Simulation summary

When In4(P2S6)3 (space group P21/c) is calculated with SCAN, the unit cell volume is 1301 Å³ and the number of formula units Z is 2. When Mo₃C₂ (space group No. 167) is calculated with r2SCAN, the unit cell volume (hexagonal axes) is 350.7 Å³ and the number of formula units Z is 6. When Sc₄TiCd₅ (space group No. 123) is calculated with PBEsol, the unit cell volume (10 atoms) is 205.2 Å³. When HfU₃N₄ (space group No. 221) is calculated with PBEsol, the unit cell volume is 106.2 Å³, the number of formula units Z is 1 and the volume per atom is 13.27 Å³. When 8H-ZnS (space group No. 186) is calculated with LDA, the unit cell volume (16 atoms) is 303.3 Å³. We ran r2SCAN+D4 on In₅P₃Sb₂ (space group No. 119) and found that its unit cell volume is 579.3 Å³ and its number of atoms in the cell is 20. We ran r2SCAN+rVV10 on CsIn₅S₈ (space group No. 12) and found that its unit cell volume is 670.6 Å³, its number of atoms in the cell is 28 and its volume per atom is 23.95 Å³. We ran r2SCAN on SrO₂ (space group No. 5) and found that its unit cell volume is 276.8 Å³, its number of atoms in the cell is 18 and its volume per atom is 15.38 Å³. When Zr₅GaBi (space group No. 12) is calculated with r2SCAN, the unit cell volume (28 atoms) is 626.6 Å³. We ran r2SCAN on Cu2Mo2O5 (space group Pmma) and found that its unit cell volume (Z = 8) is 918.0 Å³. When RbK₃Se₂ (space group No. 191) is calculated with PBEsol, the unit cell volume is 237.7 Å³ and the number of formula units Z is 1. When Cs4Li4Se3S (space group Cm) is calculated with PBEsol (remark: doubtful: it relaxed to a cell whose proportions differ from the given one's by over 8%), the unit cell volume is 876.4 Å³ and the number of formula units Z is 2. We ran r2SCAN on TiAuAl₂ (space group No. 123) and found that its unit cell volume is 62.84 Å³ and its number of atoms in the cell is 4. We ran GFN1-xTB (tight binding) on Ti₄C₅ (space group No. 87) and found that its unit cell volume is 190.0 Å³ and its number of formula units Z is 2. When Y₂Zn₁₇ (space group No. 166) is calculated with PET-OMat-S (machine-learned potential), the unit cell volume (hexagonal axes, Z = 3) is 918.6 Å³ and the volume per atom is 16.12 Å³. We ran r2SCAN on Ac₃Al₄Si₆ (space group No. 164) and found that its unit cell volume is 301.2 Å³ and its number of atoms in the cell is 13.